Calculated properties

As2OSe2 [P-1] by phonons at Γ and the response to a field (r²SCAN+rVV10) => ε<sub>static</sub> as supplied to AMSET 16.3, effective polar phonon energy 28 meV
BaPt [P6<sub>3</sub>/mmc] by r2SCAN => formation energy -0.89 eV per atom